Computed values

- V2BrCl3 (C2/m, #12): r2SCAN+U+rVV10 magnetic moment per formula unit 0.00 μB
- Ni43Au14Al2 (P-3, #147): DFT (r2SCAN) (remark: the magnetic order is undecided) magnetic moment per formula unit 28.90 μB
- C2H4N2NiO4 (P21/c, #14): N12 (remark: not the ground state) total spin moment per formula unit 2.00 μB
- WCo7 (Fm-3m, #225): DFT (PBEsol) magnetic moment 7.66 μB per formula unit